Computed values

According to r²SCAN+D3(BJ), Al1 In1 Mg1 Se4 in Imma, orthorhombic (remark: doubtful: it includes the strain energy of another functional's geometry) has an energy of mixing from MgAl2Se4 and MgIn2Se4 in the Fd-3m structure of 14.26 meV/atom.